Si4GePt3 (space group No. 146) / rMS-RPBEl / cell volume (hexagonal axes, Z = 3): 400.2 Å³ / volume per atom: 16.68 Å³
ZrHfN2 (space group No. 59) / DFT (PBEsol) / unit-cell volume: 92.68 Å³ / number of formula units Z: 2 / volume per atom: 11.58 Å³
GaPd4Sr2Sb3 (space group No. 115) / DFT (r2SCAN) / volume of the conventional unit cell (10 atoms): 224.5 Å³ / volume per atom: 22.45 Å³
InN / DFT (PBE) / unit-cell volume (4 atoms): 65.91 Å³
Al2SrGe2O8 (space group No. 15) / DFT (r2SCAN) / cell volume: 1508 Å³ / number of atoms in the cell: 104
Lu2GeSiO7 (space group No. 8) / MACE-MPA-0 (machine-learned potential) / unit-cell volume: 290.8 Å³ / number of atoms in the cell: 22
PtZr2HfSe8 (space group No. 10) / rev-vdW-DF2 / conventional cell volume (12 atoms): 285.4 Å³
Co3Zr2Ge (space group No. 166) / DFT (r2SCAN) / unit cell volume (hexagonal axes, Z = 3): 252.4 Å³
Sb2AlNAs2 (space group No. 156) / DFT (PBEsol) / cell volume V (6 atoms): 135.3 Å³
Fe2Cr (space group No. 69) / MEAM (force field) / unit cell volume (12 atoms): 141.6 Å³ / volume per atom: 11.80 Å³
Cs2MnF2I4 (space group I4/mmm) / PET-OMat-S (machine-learned potential) / volume of the unit cell (Z = 2): 724.2 Å³
Cu5SnO10B2 (space group No. 14) / r2SCAN+U / unit-cell volume: 740.2 Å³ / number of formula units Z: 4 / volume per atom: 10.28 Å³
BeB2C (space group No. 166) / DFT (r2SCAN) / volume of the conventional unit cell (hexagonal axes): 287.6 Å³ / number of formula units Z: 9
AlZnPd3Ca (space group No. 10) / PET-OMat-S (machine-learned potential) / unit cell volume: 108.0 Å³ / number of formula units Z: 1
Fr2AsOF5 (space group No. 107) / DFT (r2SCAN) / cell volume V (Z = 2): 392.5 Å³
LiP5 (space group No. 33) / DFT (PBE) / unit cell volume: 465.2 Å³ / number of formula units Z: 4